Calculated properties

DFT (PBEsol) run on Ti2CaBaO6 (Fm-3m, No. 225) finished: unit cell volume = 481.8 Å³, number of formula units Z = 4, volume per atom = 12.05 Å³
DFT-LDA run on InNaRb2I2Cl2 (P2/m, No. 10) finished: unit cell volume (Z = 1) = 280.7 Å³
r²SCAN+U run on CrTiO4 (Pmn21) finished: unit cell volume = 119.9 Å³, number of atoms in the cell = 12
DFT (r2SCAN) run on LaRuSn3 (I4mm) finished: unit cell volume (Z = 2) = 251.6 Å³, volume per atom = 25.16 Å³
SevenNet-l3i5 (machine-learned potential) run on Mo2Si (I4/mcm, No. 140) finished: unit cell volume (12 atoms) = 175.6 Å³
hybrid DFT (HSE06) run on Zn4S3Te (Amm2) finished: unit cell volume (16 atoms) = 353.1 Å³
SevenNet-0 (machine-learned potential) run on WMnFe4 (P63mc) finished: unit cell volume = 142.2 Å³, number of formula units Z = 2
r²SCAN+D4 run on BeNaAs (P63/mmc, No. 194) finished: unit cell volume (6 atoms) = 110.6 Å³, volume per atom = 18.43 Å³
PET-OMat-S (machine-learned potential) run on HfCoGa (P-62m) finished: unit cell volume (Z = 3) = 137.3 Å³
DFT (r2SCAN) run on CsCl-type PuS finished: unit cell volume = 41.38 Å³, number of formula units Z = 1
DFT (PBEsol) run on Mo (Im-3m, No. 229) finished: unit cell volume = 30.77 Å³, number of atoms in the cell = 2
DFT (r2SCAN) run on SrHfN2 (P4/nmm) finished: unit cell volume = 133.2 Å³, number of formula units Z = 2
DFT (PBE) run on AlGa2InO6 (Cm, No. 8) finished: unit cell volume = 231.7 Å³, number of formula units Z = 2
MACE-MPA-0 (machine-learned potential) run on SnZr2 (P63/mmc, No. 194) finished: unit cell volume = 133.3 Å³, number of formula units Z = 2
GFN1-xTB (tight binding) run on ordered Si0.5Ge0.5 (Cm, No. 8) finished: unit cell volume = 462.5 Å³, number of atoms in the cell = 20
r²SCAN+rVV10 run on CuAu-I ordered InGaAs2 (P-4m2) finished: unit cell volume = 100.9 Å³, number of atoms in the cell = 4, volume per atom = 25.22 Å³
DFT (r2SCAN) run on NiAu4Zn2 (I4/mmm) finished: unit cell volume (14 atoms) = 230.0 Å³
DFT (r2SCAN) run on Fe6GaAl5 (Cmmm) finished: unit cell volume = 306.7 Å³, number of formula units Z = 2, volume per atom = 12.78 Å³
r²SCAN+rVV10 run on Hf2PtS5 (C2/m, No. 12) finished: unit cell volume (128 atoms) = 2730 Å³
rVV10 run on Mo2STe3 (P-3m1, No. 164) finished: unit cell volume = 292.8 Å³, number of formula units Z = 2
DFT-LDA run on SnO (Fm-3m, No. 225) finished: unit cell volume (Z = 4) = 124.4 Å³, volume per atom = 15.55 Å³
DFT (r2SCAN) run on BaMg2BiSb (P3m1) finished: unit cell volume (Z = 1) = 166.8 Å³, volume per atom = 33.35 Å³
WC run on MnNaKH6 (F-43m, No. 216) finished: unit cell volume (Z = 4) = 461.7 Å³
AM05 run on NiCoSrBaO6 (F-43m, No. 216) finished: unit cell volume (Z = 4) = 450.7 Å³